Computed values

La2MgPd4Si3 (P-4m2)
functional: r2SCAN meta-GGA
unscreened Drude plasma frequency ħω_p: 3.83 eV
lowest principal unscreened plasma frequency: 2.51 eV
lowest plasmon energy: 13.61 eV
−ε′/ε″ (633 nm): 0.16
solar absorptance at zero transmittance: 42 %
VLT (10 nm film): 36 %

cubic aluminum arsenide
functional: r2SCAN meta-GGA
remark: signs depend on the cell's orientation
piezoelectric constant e14: -0.07 C m⁻²